Computed values

* tetragonal La2PdHgSb2O2 (P-4m2, No. 115): PBEsol volume of the conventional unit cell (8 atoms) 170.8 Å³
* CoAl6 (I4/mmm): PBEsol volume of the conventional unit cell 206.9 Å³, number of atoms in the cell 14, volume per atom 14.78 Å³
* tetragonal HfZrPd2Cu2In2 (P-4m2, No. 115): PBEsol volume of the conventional unit cell 133.1 Å³, number of formula units Z 1, volume per atom 16.63 Å³
* Cs2HF (R-3m): PBE volume of the conventional unit cell (hexagonal axes, Z = 3) 368.2 Å³
* rhombohedral Hg3Be4S3Te4 (R3m, No. 160): r2SCAN volume of the conventional unit cell (hexagonal axes) 1007 Å³, number of formula units Z 3
* Li6Hg (R-3): r2SCAN volume of the conventional unit cell (hexagonal axes) 385.6 Å³, number of atoms in the cell 21, volume per atom 18.36 Å³
* tetragonal YNi2B2C (I4/mmm, No. 139): r2SCAN volume of the conventional unit cell 128.9 Å³, number of formula units Z 2, volume per atom 10.74 Å³
* ZrTaTe4 (P-3m1): r²SCAN+rVV10 volume of the conventional unit cell 173.9 Å³, number of atoms in the cell 6
* orthorhombic SrZnGa (Imm2, No. 44): r2SCAN volume of the conventional unit cell 281.0 Å³, number of formula units Z 4, volume per atom 23.42 Å³
* tetragonal CePdGa6 (P4/mmm, No. 123): PBEsol volume of the conventional unit cell (Z = 1) 146.1 Å³
* orthorhombic MnBO3 (Pnma, No. 62): PBEsol volume of the conventional unit cell (Z = 4) 179.0 Å³
* rhombohedral Ba3Dy4O9 (R32, No. 155): r2SCAN volume of the conventional unit cell (hexagonal axes) 817.9 Å³, number of formula units Z 3
* BP (P42/mnm): SevenNet-l3i5 (machine-learned potential) volume of the conventional unit cell (Z = 4) 95.64 Å³
* monoclinic Cd2ZnHgSSe3 (Pm, No. 6): MACE-MPA-0 (machine-learned potential) volume of the conventional unit cell 221.1 Å³, number of atoms in the cell 8
* Ti3C2As (P63/mmc): r2SCAN volume of the conventional unit cell (12 atoms) 146.3 Å³
* NaBi3O4Br2 (Amm2): r2SCAN volume of the conventional unit cell 393.4 Å³, number of atoms in the cell 20
* tetragonal Sc3SiN (P4/mbm, No. 127): PET-OMAD-S (machine-learned potential) volume of the conventional unit cell 158.1 Å³, number of formula units Z 2
* triclinic N4I3BrCl4 (P-1, No. 2): rVV10 volume of the conventional unit cell (12 atoms) 355.8 Å³, volume per atom 29.65 Å³
* In3Ga2P3As2 (Imm2): r2SCAN volume of the conventional unit cell 489.9 Å³, number of formula units Z 2
* orthorhombic Ta2Co2Ir3Rh (Fmmm, No. 69): HSE12 volume of the conventional unit cell (Z = 4) 436.3 Å³
* monoclinic Hf5ZrCN5 (Cm, No. 8): PET-MAD-S 1.6 (machine-learned potential) volume of the conventional unit cell 285.0 Å³, number of atoms in the cell 24
* Y2Pt3PdCd2 (P3m1): r2SCAN volume of the conventional unit cell (8 atoms) 160.3 Å³
* rhombohedral Hg2AsI (R3m, No. 160): PBEsol volume of the conventional unit cell (hexagonal axes, Z = 3) 401.1 Å³, volume per atom 33.42 Å³
* Cu2GeSe3 (P31m): SOGGA volume of the conventional unit cell (12 atoms) 253.2 Å³
* V6CuPd (Pm-3): PBEsol volume of the conventional unit cell (8 atoms) 103.9 Å³
* trigonal PtAl (P3m1, No. 156): PET-OMat-S (machine-learned potential) volume of the conventional unit cell 93.19 Å³, number of formula units Z 3, volume per atom 15.53 Å³
* orthorhombic ScRhCuSi2 (F222, No. 22): r²SCAN+SOC volume of the conventional unit cell (Z = 4) 298.7 Å³
* tetragonal V2TiGa2 (P4/mbm, No. 127): r2SCAN volume of the conventional unit cell (10 atoms) 146.6 Å³, volume per atom 14.66 Å³
* tetragonal Pd4Au4Bi (I4/mmm, No. 139): r2SCAN volume of the conventional unit cell (18 atoms) 308.8 Å³
* tetragonal Ti2Fe4SnC (P4/mmm, No. 123): PET-OMat-S (machine-learned potential) volume of the conventional unit cell 95.12 Å³, number of formula units Z 1, volume per atom 11.89 Å³
* monoclinic Rb4CuSb2Cl12 (C2/m, No. 12): r²SCAN+U+rVV10 volume of the conventional unit cell (Z = 2) 1061 Å³
* Hg2Ge2As3P (C2): r²SCAN+rVV10 volume of the conventional unit cell 388.3 Å³, number of atoms in the cell 16